First-principles data

compound	symmetry	case	method	remark	result
tetragonal IrFe2W	I-4m2	-	r2SCAN meta-GGA	-	net magnetization 0.95 T; spin polarization ratio at the Fermi level -41 %
CaAuO2	C2/m	-	r2SCAN shifted to the HSE06 gap	-	computed absorption onset energy minus bandgap 0.18 eV; direct absorption edge (α = 10 μm⁻¹) 2.54 eV; absorption coefficient at 589 nm from direct transitions 0.00 per μm; ideal PCE at 0.5 μm absorber thickness (direct transitions only) 12.4 %
orthorhombic ZnMgSrBaSi2	Pmm2	1 + 1 superlattice	r2SCAN+rVV10	doubtful	refractive index at 589 nm 4.622
wurtzite-stannite copper cadmium germanium sulfide	Pmn21	n-type carriers	HSE06 + SOC	-	maximum power factor divided by relaxation time at 300 K 1.7 ×10¹⁰ W/(m K² s); maximum power factor divided by relaxation time at 600 K 4.7 ×10¹⁰ W/(m K² s); maximum power factor divided by relaxation time at 900 K 9.2 ×10¹⁰ W/(m K² s)
monoclinic GaInCu2Se2Te2	C2	+3% biaxial strain in the (001) plane, other dimensions held	HSE06 hybrid DFT	-	computed smallest valence-to-conduction band gap at the same k-point 0.829 eV; energy difference ΔE with respect to the unstrained lattice 17.15 meV atom⁻¹; mean in-plane normal stress in the tension-positive convention 3.241 GPa
trigonal Pd12Sr2P7	P-3	Sr 3d5/2 core-level photoemission	HSE06 hybrid DFT	-	Fermi-level-referenced binding energy (BE) 131.37 eV
orthorhombic V2TaO6	Amm2	-	r2SCAN+U	-	bulk-to-shear modulus ratio 1.94; longitudinal sound velocity vL 7.43 km s⁻¹; sound velocity vT (shear mode) 4.11 km s⁻¹; Debye-averaged speed of sound 4.58 km s⁻¹; characteristic Debye temperature Θ 619 K; minimum lattice thermal conductivity 1.8 W/(m K)
monoclinic In3Sc2YTe6	C2/m	-	DFT (PBEsol)	-	volume per atom 30 Å³ per atom
cubic CuCo4Zr	F-43m	Cd substitutional on Cu, 1 in 4	r2SCAN meta-GGA	-	average DOS within approximately ±0.4 eV of the Fermi level 0.873 states/eV per atom; spin polarization near the Fermi level -52.46 %; total magnetic moment per cell 22.41 μ_B; largest atomic spin magnetic moment 1.712 μ_B
tetragonal CdHg2MgTe4	I-42m	-	HSE06 with spin-orbit coupling	-	computed band gap 0.8 eV
monoclinic InAlY2O6	Cm	-2% biaxial strain in the (100) plane	PET-MAD-S 1.6 (machine-learned potential)	-	lowest Γ-point phonon frequency excluding acoustic modes (imaginary reported as negative) 89.05 cm-1
tetragonal InZnAg2	P4/mmm	-	r2SCAN meta-GGA	-	formation energy 0.0 eV per atom
orthorhombic Co2Y2SiC	Immm	-	r2SCAN meta-GGA	-	number of electrons in occupied 2p states per C atom 3.4; carbon 2p band centre (filled states only, Fermi level at zero) -3.90 eV
cubic UMgRa2O6	Fm-3m	-	r2SCAN meta-GGA	-	principal EFG component Vzz at the Ra site 0.00 ×10²¹ V/m²; principal EFG component Vzz at the Mg site 0.00 ×10²¹ V/m²; principal EFG component Vzz at the U site 0.00 ×10²¹ V/m²; principal EFG component Vzz at the O site 1.28 ×10²¹ V/m²; oxygen electric field gradient (EFG) asymmetry parameter 0.00; unsigned quadrupole coupling constant (QCC) of O 0.794 MHz
Tl3Ce3ZrSe8	R-3m	-	HSE06 hybrid DFT	-	computed band gap 1.4 eV
orthorhombic TaHf3C2N2	Cmmm	-	DFT (PBEsol)	-	lowest Γ-point phonon frequency excluding acoustic modes (imaginary reported as negative) 81.10 cm-1
rhombohedral Bi2RuNaO6	R3	-	DFT (PBEsol)	-	average DOS within approximately ±0.2 eV of the Fermi level 0.529 states/eV per atom
YAuSi	P-6m2	-	r2SCAN meta-GGA	-	bandgap calculated with spin–orbit coupling (SOC) 0.00 eV
monoclinic monocalcium aluminate	P21/m	(101) surface plane, AlO-terminated, with AlO3 beneath	r2SCAN meta-GGA	-	energy of the lowest unoccupied surface state below the CBM 0.81 eV; mean of the two principal surface stresses (tension positive) 3.1 N/m
orthorhombic potassium tetrafluoroferrate(III)	Cmcm	-	r2SCAN+U	-	formation energy -2.8 eV per atom
rhombohedral ordered GeTe0.25Se0.75	R3m	-	r2SCAN + SOC	The undoped crystal's own electrons and holes change the coefficient by 10 μV/K or more up to 10¹⁸ per cm³ at 300 K, up to 10¹⁹ at 600 K and up to 10²⁰ at 900 K, and the second set's often at heavier doping and lower temperature too. Those values hang on the gap, and on giving electrons and holes the same relaxation time. r2SCAN usually makes a gap too narrow. HSE06 gives these bands a gap of 0.21 eV	intrinsic electrical conductivity in the a direction divided by the relaxation time at 300 K 0.13 ×10¹⁸ per Ω m s; intrinsic electrical conductivity in the a direction divided by the relaxation time at 600 K 1.2 ×10¹⁸ per Ω m s; intrinsic electrical conductivity in the a direction divided by the relaxation time at 900 K 3.6 ×10¹⁸ per Ω m s; undoped electrical conductivity over relaxation time along the c axis at 300 K 0.16 ×10¹⁸ per Ω m s; undoped electrical conductivity over relaxation time along the c axis at 600 K 1.4 ×10¹⁸ per Ω m s; undoped electrical conductivity over relaxation time along the c axis at 900 K 4.1 ×10¹⁸ per Ω m s
monoclinic Bi4Ba8O17	Cm	-	r2SCAN meta-GGA	signs depend on the cell's orientation	nonlinear optical coefficient d13 31.2 pm/V; nonlinear optical coefficient d33 23.2 pm/V; nonlinear optical coefficient d11 20.2 pm/V; nonlinear optical coefficient d31 -18.7 pm/V; nonlinear optical coefficient d12 -7.98 pm/V; nonlinear optical coefficient d32 5.20 pm/V
AlB2-type YB2	P6/mmm	Pt substituting for Y, 1 in 18	HSE06 hybrid DFT	doubtful	substitution energy 2.0 eV
orthorhombic NiTaGe	Pnma	(100) surface plane, 12.4 Å film	r2SCAN meta-GGA	-	WF 4.9 eV